First-principles data

At the SevenNet-0 (machine-learned potential) level, InGa3SbAs3 (Amm2) shows a conventional cell volume of 427.7 Å³, a number of atoms in the cell of 16 and a volume per atom of 26.73 Å³.
At the r2SCAN level, Sr2Ag2NiO2Se2 (I4/mmm) shows a conventional cell volume (18 atoms) of 325.7 Å³.
At the r2SCAN+rVV10 level, Cr2Si (P42/mmc) shows a conventional cell volume (Z = 8) of 278.6 Å³ and a volume per atom of 11.61 Å³.
At the MACE-MPA-0 (machine-learned potential) level, FeCoNi6 (Pmm2) shows a conventional cell volume (8 atoms) of 88.35 Å³.
According to r2SCAN, N-Nb2O5 (C2/m) has a conventional cell volume (Z = 16) of 1584 Å³.
At the PET-OMat-S (machine-learned potential) level, YCdSi (P-62m) shows a conventional cell volume of 194.6 Å³, a number of atoms in the cell of 9 and a volume per atom of 21.62 Å³.
According to PBEsol, AuZn (P213) has a conventional cell volume (Z = 4) of 124.5 Å³.
At the r2SCAN+rVV10 level, PrTm4OsTe4 (Cm) shows a conventional cell volume of 575.4 Å³ and a number of formula units Z of 2.